Calculated properties

LiSr$_2$NH$_2$ (space group #62), holes / HSE06+SOC (remark: The holes are so heavy that they may hop rather than move in bands, which the calculation assumes) / Seebeck coefficient at 600 K (doping 1e+18 per cm³) 847 μV/K / Seebeck coefficient at 600 K (doping 1e+19 per cm³) 649 μV/K / Seebeck coefficient at 600 K (doping 1e+20 per cm³) 450 μV/K / Seebeck coefficient at 600 K (doping 1e+21 per cm³) 251 μV/K
YCu$_4$In (space group #216), conduction-band electrons / HSE06+SOC / Seebeck coefficient at 600 K (doping 1e+18 per cm³) 11 μV/K / Seebeck coefficient at 600 K (doping 1e+19 per cm³) 2 μV/K / Seebeck coefficient at 600 K (doping 1e+20 per cm³) -55 μV/K
Ca$_6$Si$_2$NF (space group #225), conduction-band electrons / r2SCAN+SOC (remark: The undoped crystal's own electrons and holes change the coefficient by 10 μV/K or more up to 10¹⁸ per cm³ at 600 K and up to 10¹⁹ at 900 K, and the second set's often at heavier doping and lower temperature too. Those values, of which some even have their sign reversed, hang on the gap, and on giving electrons and holes the same relaxation time. r2SCAN usually makes a gap too narrow. HSE06 gives these bands a gap of 0.66 eV) / Seebeck coefficient at 600 K (doping 1e+18 per cm³) -249 μV/K / Seebeck coefficient at 600 K (doping 1e+19 per cm³) -258 μV/K / Seebeck coefficient at 600 K (doping 1e+20 per cm³) -111 μV/K
mercuric tellurite (space group #2), holes / r2SCAN+SOC / Seebeck coefficient at 600 K (doping 1e+18 per cm³) 699 μV/K / Seebeck coefficient at 600 K (doping 1e+19 per cm³) 500 μV/K / Seebeck coefficient at 600 K (doping 1e+20 per cm³) 304 μV/K / Seebeck coefficient at 600 K (doping 1e+21 per cm³) 128 μV/K